Sc$_{4}$Co$_{3}$Ni intermetallic (P4/mmm)
functional: r2SCAN
colour CIELAB (L*): 72
colour CIELAB (a*): 1
colour CIELAB (b*): -3
colour CIELAB (C*): 3

Sc2CF2 (R-3m), at 300 K
functional: r2SCAN+rVV10
lattice thermal conductivity within one 100 nm grain (a): 20 W/(m K)
lattice thermal conductivity within one 100 nm grain (b): 20 W/(m K)
lattice thermal conductivity within one 100 nm grain (c): 2.3 W/(m K)

Nb$_{6}$W$_{5}$Mn intermetallic (Immm)
functional: r2SCAN
largest spin moment within a sphere: 3.02 μB

cesium potassium silver arsenide (CsK$_{2}$Ag$_{3}$As$_{2}$) (R$\bar{3}$m)
functional: r2SCAN+rVV10
volume: 28 Å³ per atom

lanthanum copper silicide (La$_{3}$CuSi$_{2}$) (Pnma)
functional: r2SCAN
site moments (Cu): 0.04 μB

BaSiP$_{2}$O$_{8}$ (C2/m), -1.6% biaxial strain in the (001) plane
functional: PBEsol
remark: doubtful
hole mass (harmonic mean over directions): 2.228 m_e

Zr$_{2}$NiAl$_{3}$ intermetallic (R$\bar{3}$m), (11$\bar{2}$3) surface plane
functional: r2SCAN
work function: 4.0 eV

Ti3NiGe2Si2 (Pmm2)
functional: rev-vdW-DF2
density of states within about 0.2 eV of the Fermi level: 0.549 states/eV per atom